crystal & symmetry & system & functional & remark & result \\
\hline
Tl(0001)/1L-ZrNCl & - & - & r²SCAN+rVV10 & - & work of adhesion W$_{adh}$ for rigid separation 0.374 J/m²; out-of-plane spacing between the 2D layer and the electrode 3.09 Å; contact work function 3.663 eV \\
FrCdCl$_{3}$ & P6$_{3}$/mmc & - & DFT-r2SCAN & without LO-TO splitting & highest phonon wavenumber at q = 0 (without LO–TO splitting) 248 1/cm \\
CaP2O6 & Cc & interstitial Ca & DFT-HSE06 & further charges may be stable & (2+/0) level relative to the valence band maximum 4.59 eV; (2+/0) level's depth below the conduction band minimum 3.10 eV \\
NbPt & P2/m & lattice parameters set to NbCu values & DFT-HSE06 & - & lowest zone-center optical phonon frequency (negative if imaginary) 98.14 1/cm \\
SrZr4(PO4)6 & R-3 & holes & HSE06+SOC & The holes are so heavy that they may hop rather than move in bands, which the calculation assumes & 300 K Seebeck coefficient when doped to 1e+18 carriers per cubic centimeter 773 uV/K; 300 K Seebeck coefficient when doped to 1e+19 carriers per cubic centimeter 575 uV/K; 300 K Seebeck coefficient when doped to 1e+20 carriers per cubic centimeter 376 uV/K; 300 K Seebeck coefficient when doped to 1e+21 carriers per cubic centimeter 176 uV/K \\
RuBe$_{2}$ & P6$_{3}$/mmc & - & DFT-r2SCAN & - & fractional change in magnetic moment per fractional change in volume 18.1; bulk modulus B 208 GPa \\
CeSc3(BO3)4 & R32 & - & r²SCAN+U & - & Δa/a$_{0}$ in percent at a ΔV/V$_{0}$ of 1% 0.20; Δc/c$_{0}$ in percent at a ΔV/V$_{0}$ of 1% 0.61 \\
SrMnF$_{6}$ & R$\bar{3}$ & - & r²SCAN+U and HSE06 & - & static ε$_{r}$ 6 \\
Na$_{6}$BaHf$_{2}$Ti$_{6}$O$_{20}$ & R$\bar{3}$ & neutral O vacancy, O-rich conditions & r²SCAN+U & - & defect formation enthalpy ΔH$_{f}$ 5.5 eV \\
film of InNbO$_{4}$(110) on InF$_{3}$(10$\bar{1}$4) & - & - & r²SCAN+rVV10 & - & ideal work of separation (W$_{sep}$) 2.24 J/m²; closest atomic contact across the interface 2.09 Å; interface dipole potential -2.94 eV \\
Ni$_{7}$PtSi$_{8}$ & P$\bar{1}$ & (001) surface, Ni$_{4}$Si$_{4}$-terminated, with Ni$_{3}$PtSi$_{4}$ beneath & DFT-r2SCAN & - & work function φ 4.8 eV \\
Sr$_{5}$Pt$_{2}$In & I4/mcm & - & DFT-r2SCAN & - & mean Sr Bader volume 23.5 Å^3; mean Pt Bader volume 39.6 Å^3; mean In Bader volume 67.6 Å^3 \\
CsAgPuBr5 & C2/c & - & r²SCAN+rVV10 & - & DOS effective mass m$_{d}$* of the conduction band 11 m_e; N$_{c}$ at 300 K 9e+20 cm^-3; spacing of the two lowest conduction bands in the spin channel of the CBM 0.00 eV; separation between the spin-up and spin-down conduction band minima 1.68 eV; hole density-of-states effective mass 19 m_e; N$_{V}$ (300 K) 2e+21 cm^-3 \\
Mn$_{3}$Ni$_{12}$Ag & P4/mmm & - & r²SCAN+SOC & - & spin magnetization μ₀M 1.19 T \\
Ga$_{8}$As$_{3}$PSb$_{4}$ & R$\bar{3}$m & - & MACE-MPA-0 (machine-learned potential) & - & G$_{H}$ 24.47 GPa; E$_{VRH}$ 63.65 GPa; stiffness matrix element C11 87.93 GPa; stiffness matrix element C12 35.41 GPa; stiffness matrix element C13 42.01 GPa; stiffness matrix element C33 66.82 GPa \\
Si$_{15}$As$_{5}$Te$_{50}$S$_{30}$ glass & - & - & r²SCAN+rVV10 & a learned potential made the glass; the alloy has partly unmixed & static dielectric constant κ 19.9 \\
Ni$_{3}$In & P6$_{3}$/mmc & In 3d core-level photoemission, reference: indium, in space group 139 & DFT-r2SCAN & - & XPS binding energy referenced to E$_{F}$ 443.29 eV; core-level shift -0.61 eV; initial-state contribution to the binding energy shift -0.68 eV; final-state contribution to the core-level shift 0.07 eV \\
Cs$_{2}$ZrCl$_{8}$ & C2/m & - & r²SCAN+rVV10 shifted to the HSE06 gap & - & zero-frequency electronic refractive index 1.76; ε$_{inf}$ 3.08; refractive index at 589 nm 1.80; Δn (long-wavelength limit) 0.185; refractive-index anisotropy at 589 nm 0.222; Abbe coefficient 23 \\
GaTi8N4 & I4/m & - & DFT-r2SCAN & - & net spin moment 0.0 μB per atom \\
Ni$_{2}$Rh$_{5}$Pt & I4/mmm & - & r²SCAN+SOC & - & spin magnetization μ₀M 0.58 T \\
film of Rh(111) on MgF$_{2}$(101) & - & - & r²SCAN+rVV10 & - & closest atomic contact across the interface 2.27 Å; interface dipole potential 0.43 eV \\
Ba$_{4}$Pu$_{3}$O$_{10}$ & I4/mmm & - & DFT-HSE06 & - & computed minimum direct band gap 3.63 eV \\
MgAs$_{2}$ & I4$_{1}$22 & n-type carriers & r²SCAN+SOC & - & 900 K Seebeck coefficient when doped to 1e+18 carriers per cubic centimeter -501 uV/K; 900 K Seebeck coefficient when doped to 1e+19 carriers per cubic centimeter -317 uV/K; 900 K Seebeck coefficient when doped to 1e+20 carriers per cubic centimeter -193 uV/K \\
Ca$_{2}$MoO$_{5}$ & C2 & - & DFT-r2SCAN & - & largest component of the Pockels tensor 2.10 pm/V; maximum electro-optic figure of merit n³r 13.9 pm/V; largest n³r divided by the dielectric constant along the field 1.24 pm/V \\
BaTiSi$_{3}$O$_{9}$(0001) covered by ZrSe$_{2}$(0001) & - & - & r²SCAN+rVV10 with HSE06 band edges & - & valence-band edge of ZrSe$_{2}$ above that of BaTiSi$_{3}$O$_{9}$ 2.81 eV; conduction-band edge of ZrSe$_{2}$ above that of BaTiSi$_{3}$O$_{9}$ -1.41 eV \\
Prussian blue analogue CdPd(CN)$_{6}$ & - & - & DFT-r2SCAN & - & occupation n_2p per N atom 3.6; barycentre of the filled part of the N 2p band referenced to the valence band edge E$_{v}$ -1.41 eV \\
cesium dysprosium zinc selenide (CsDyZnSe3) & Cmcm & - & r²SCAN+rVV10 and r²SCAN & - & Frohlich constant for electrons 2.12; electron polaron binding energy E$_{p}$ 46 meV; e⁻ polaron eff. mass 0.95 m_e; Fröhlich electron-phonon coupling parameter for holes 2.27; hole polaron binding energy 49 meV; polaron-renormalised hole mass 1.1 m_e \\
NaLa$_{2}$C$_{3}$O$_{9}$F & P$\bar{6}$m2 & - & DFT-PBEsol & doubtful & hole eff. mass (directional harmonic avg.) 1.900 m_e \\
Ge$_{47}$In$_{13}$Te$_{40}$ glass & - & - & r²SCAN+rVV10 & a learned potential made the glass; its conductivities tend to be high & Cahill-Pohl minimum thermal conductivity at 300 K 0.36 W/m·K; glass-limit thermal conductivity from Cahill's formula for T ≫ Θ$_{D}$ 0.37 W/m·K; longitudinal speed of sound 2.94 km s⁻¹; shear wave speed 1.67 km s⁻¹ \\
HgTl$_{4}$S$_{2}$ & P$\bar{1}$ & - & DFT-r2SCAN & - & average volume per atom 34 A^3/atom \\
PtSnSi & R$\bar{3}$m & - & DFT-r2SCAN & - & average volume per atom 20 A^3/atom \\
Pd$_{4}$AgSn & C2/m & - & DFT-r2SCAN & - & EFG tensor eigenvalue V$_{zz}$ for Ag 4.94 ×10²¹ V/m²; EFG asymmetry (Ag) 0.54; EFG tensor eigenvalue V$_{zz}$ for Sn 5.24 ×10²¹ V/m²; EFG asymmetry (Sn) 0.09 \\